Calculated properties

Q: What does PBE give for Ba2ZrSnO6 [P4/mmm]?
A: The volume of the unit cell (Z = 1) is 149.4 Å³ and the volume per atom is 14.94 Å³.

Q: What does PBEsol give for Ba$_{4}$ThTi$_{3}$O$_{12}$ [R3m, No. 160]?
A: The volume of the unit cell (hexagonal axes, 60 atoms) is 856.8 Å³.

Task: estimate the PBE result for MnCoNi$_{6}$ [Pmm2, No. 25].
Answer: volume of the unit cell (Z = 1) 89.20 Å³

Task: estimate the SevenNet-l3i5 (machine-learned potential) result for TaV3O8 [Cmmm].
Answer: volume of the conventional unit cell 262.3 Å³ and number of formula units Z 2

Task: estimate the PBE result for CoRh$_{2}$Ir [Pmm2, No. 25].
Answer: cell volume (4 atoms) 54.44 Å³ and volume per atom 13.61 Å³

Q: What does PBEsol+D3 give for BiSbTe3 [P3m1]?
A: The conventional cell volume (Z = 3) is 484.7 Å³.

Q: What does r2SCAN give for NaGeOsO$_{5}$ [C2/c, No. 15]?
A: The unit-cell volume is 387.8 Å³, the number of atoms in the cell is 32 and the volume per atom is 12.12 Å³.

Q: What does r2SCAN give for KUVO$_{6}$ [Cmme, No. 67]?
A: The unit cell volume is 713.9 Å³ and the number of atoms in the cell is 36.

Q: What does PET-OMat-S (machine-learned potential) give for In$_{2}$AlGa$_{5}$B$_{2}$P$_{10}$ [Cm, No. 8]?
A: The conventional cell volume is 800.9 Å³ and the number of formula units Z is 2.

Task: estimate the revPBE result for Co$_{3}$NiSi$_{8}$ [Cmmm, No. 65].
Answer: conventional cell volume 315.6 Å³ and number of atoms in the cell 24

Q: What does r2SCAN+rVV10 give for Ni$_{3}$GeS$_{4}$ [Pmm2, No. 25]?
A: The volume of the unit cell is 131.3 Å³ and the number of atoms in the cell is 8.

Task: estimate the r2SCAN+rVV10 result for Sb4O5Cl2 [P21/c].
Answer: volume of the conventional unit cell 425.7 Å³, number of formula units Z 2 and volume per atom 19.35 Å³

Q: What does PBE give for HfTiO$_{4}$ [I$\bar{4}$m2, No. 119]?
A: The unit-cell volume (12 atoms) is 154.3 Å³.

Q: What does r2SCAN give for V$_{12}$RhSn$_{3}$ [Pmmm, No. 47]?
A: The cell volume (16 atoms) is 237.6 Å³.

Task: estimate the r2SCAN+U+rVV10 result for RbVCl5 [Imm2].
Answer: unit cell volume (14 atoms) 469.6 Å³

Task: estimate the r2SCAN+SOC result for Y$_{3}$LuAl$_{4}$ [Im$\bar{3}$m, No. 229].
Answer: cell volume 365.8 Å³ and number of formula units Z 2

Q: What does vdW-DF-cx give for PdPt2F9 [P321] (remark: doubtful: it relaxed to a cell whose proportions differ from the given one's by over 8%)?
A: The unit-cell volume (12 atoms) is 162.2 Å³.

Task: estimate the rev-vdW-DF2 result for FeSe [P4/nmm, No. 129] (remark: doubtful).
Answer: cell volume (Z = 2) 72.57 Å³ and volume per atom 18.14 Å³

Q: What does PET-OMAD-S (machine-learned potential) give for Zr$_{2}$CN [P$\bar{3}$m1, No. 164]?
A: The volume of the unit cell is 147.1 Å³, the number of atoms in the cell is 12 and the volume per atom is 12.26 Å³.

Task: estimate the vdW-DF3-opt2 result for CaAuHg3 [I4mm].
Answer: conventional cell volume 247.5 Å³, number of atoms in the cell 10 and volume per atom 24.75 Å³

Task: estimate the SevenNet-0 (machine-learned potential) result for Si$_{3}$MoRu$_{2}$ [P4/mmm, No. 123].
Answer: unit-cell volume 77.84 Å³ and number of atoms in the cell 6

Task: estimate the r2SCAN+rVV10 result for Ruddlesden-Popper Rb$_{3}$Cd$_{2}$Cl$_{7}$.
Answer: volume of the unit cell (Z = 2) 704.4 Å³

Q: What does PET-MAD-S 1.6 (machine-learned potential) give for ScS [P63/mmc]?
A: The unit cell volume (4 atoms) is 72.35 Å³.

Q: What does r2SCAN-L give for Mg$_{4}$Co$_{3}$PtSb$_{4}$ [P$\bar{4}$3m, No. 215]?
A: The unit cell volume is 225.6 Å³ and the number of formula units Z is 1.

Task: estimate the r2SCAN result for Sr$_{4}$IrAu [P4/mmm, No. 123].
Answer: unit-cell volume 203.1 Å³ and number of atoms in the cell 6

Task: estimate the r2SCAN+U result for Ba2MnF6 [P-3m1].
Answer: volume of the conventional unit cell 135.6 Å³, number of formula units Z 1 and volume per atom 15.07 Å³

Q: What does PBE give for Cu2As [P4/nmm]?
A: The volume of the unit cell is 86.81 Å³, the number of formula units Z is 2 and the volume per atom is 14.47 Å³.

Task: estimate the r2SCAN result for In$_{4}$Ga$_{5}$ [I4/mmm, No. 139].
Answer: unit-cell volume 390.6 Å³ and number of formula units Z 2

Task: estimate the r2SCAN result for InSb.
Answer: volume of the unit cell (8 atoms) 281.9 Å³

Q: What does PBE give for Y$_{2}$Fe$_{17}$C$_{3}$ [R$\bar{3}$m, No. 166]?
A: The cell volume (hexagonal axes, 66 atoms) is 801.9 Å³.

Q: What does HSE06 give for CuHg2InSe4 [I-4]?
A: The volume of the unit cell is 432.1 Å³ and the number of formula units Z is 2.

Q: What does LDA give for HfGe2SiO8 [C2/m]?
A: The cell volume (24 atoms) is 226.9 Å³.